Computed values

| Compound | Symmetry | Functional | Remark | Result |
|---|---|---|---|---|
| Ta2ReTc | P4/mmm | DFT-r2SCAN | - | unit-cell volume 64.28 Å³; number of formula units Z 1; volume per atom 16.07 Å³ |
| Ca1 Cs1 O8 Re1 W1 | No. 13 | DFT-r2SCAN | - | unit-cell volume 389.3 Å³; number of formula units Z 2 |
| silver | - | DFT-r2SCAN | - | unit-cell volume 69.43 Å³; number of atoms in the cell 4; volume per atom 17.36 Å³ |
| Al1 Co1 Nb1 Ni1 | No. 215 | DFT-PBEsol | - | unit-cell volume 206.1 Å³; number of atoms in the cell 16 |
| Cs4 Nb2 O7 | No. 164 | r²SCAN+rVV10 | - | unit-cell volume (13 atoms) 305.0 Å³; volume per atom 23.46 Å³ |
| Hf7 O16 Sr2 | No. 148 | MACE-MPA-0 (machine-learned potential) | - | unit-cell volume (hexagonal axes, Z = 3) 952.2 Å³; volume per atom 12.70 Å³ |
| alpha-chromia | - | MACE-MPA-0 (machine-learned potential) | - | unit-cell volume (hexagonal axes) 307.6 Å³; number of atoms in the cell 30 |
| As1 Cr1 K1 | No. 129 | DFT-PBEsol | - | unit-cell volume 160.6 Å³; number of atoms in the cell 6; volume per atom 26.77 Å³ |
| hexagonal Ge2Sb2Te5 | P-3m1 | r²SCAN+D4 | - | unit-cell volume (9 atoms) 270.4 Å³; volume per atom 30.04 Å³ |
| Co1 Cs2 Rh1 S4 | No. 44 | PET-OMat-S (machine-learned potential) | doubtful: it relaxed to a cell whose proportions differ from the given one's by over 8% | unit-cell volume 468.0 Å³; number of atoms in the cell 16 |
| Ag3 Cl2 F1 | No. 139 | SevenNet-0+D3(BJ) (machine-learned potential) | - | unit-cell volume (Z = 2) 230.3 Å³ |
| In1 Mg1 Rh2 | No. 225 | SG4 | - | unit-cell volume 246.4 Å³; number of formula units Z 4 |
| C1 Ge2 La2 N1 Zn4 | No. 12 | optPBE-vdW | - | unit-cell volume 357.0 Å³; number of atoms in the cell 20; volume per atom 17.85 Å³ |
| O3 S1 Ti2 | No. 12 | DFT-r2SCAN | - | unit-cell volume 1388 Å³; number of atoms in the cell 96; volume per atom 14.46 Å³ |
| Si1 V1 | No. 62 | DFT-r2SCAN | - | unit-cell volume 103.7 Å³; number of formula units Z 4 |
| aluminum tantalate | No. 13 | MACE-MPA-0+D3(BJ) (machine-learned potential) | - | unit-cell volume 121.9 Å³; number of atoms in the cell 12 |
| MoMnAl | I4mm | DFT-r2SCAN | - | unit-cell volume (Z = 2) 80.10 Å³; volume per atom 13.35 Å³ |
| Cu1 Sr1 | No. 166 | PET-MAD-S 1.6 (machine-learned potential) | - | unit-cell volume (hexagonal axes) 375.6 Å³; number of atoms in the cell 12 |
| Cs1 Se4 Ti1 Y1 | No. 11 | r²SCAN+rVV10 | - | unit-cell volume 436.0 Å³; number of formula units Z 2 |
| Mo1 Nb4 W5 | No. 123 | DFT-r2SCAN | - | unit-cell volume 166.0 Å³; number of formula units Z 1 |
| Cd1 Mg4 S5 | No. 119 | DFT (LDA) | - | unit-cell volume (20 atoms) 456.3 Å³ |
| Ag1 Al1 Co2 | No. 156 | SevenNet-l3i5 (machine-learned potential) | - | unit-cell volume (Z = 1) 55.30 Å³ |
| columbite-type zinc metavanadate | - | r²SCAN+U | - | unit-cell volume (36 atoms) 361.1 Å³ |
| InN | F-43m | AM05 | - | unit-cell volume (8 atoms) 124.1 Å³ |
| CsNaSn2Cl6 | P4/mmm | DFT-PBEsol | - | unit-cell volume 328.9 Å³; number of formula units Z 1 |
| Cu4 Sb1 | No. 87 | MACE-MPA-0 (machine-learned potential) | - | unit-cell volume (Z = 2) 141.8 Å³ |
| Ru1 Ta1 W1 | No. 38 | DFT-PBEsol | - | unit-cell volume 187.3 Å³; number of formula units Z 4 |
| ThSe3 | P21/m | r²SCAN+D3(BJ) | - | unit-cell volume 232.8 Å³; number of formula units Z 2 |
| Co1 Pb1 Rh2 | No. 139 | DFT (LDA) | - | unit-cell volume 116.0 Å³; number of formula units Z 2 |
| Ag3 Ge4 Li5 Mg4 Te16 | No. 81 | DFT-r2SCAN | - | unit-cell volume 1019 Å³; number of formula units Z 1 |
| As1 Ni1 Zn1 | No. 216 | DFT-PBEsol | - | unit-cell volume 175.7 Å³; number of formula units Z 4 |
| γ''-NbNi3 | No. 139 | SevenNet-l3i5 (machine-learned potential) | - | unit-cell volume 99.37 Å³; number of atoms in the cell 8 |